Calculated properties

Q: What does r2SCAN+U give for ZnNiP4O12 in C2/c?
A: The net magnetization is 0.00 μ_B/atom.